Calculated properties

r²SCAN run on amorphous Ti51La27Nb22 oxide (remark: a learned potential made the glass) finished: static dielectric constant = 25.9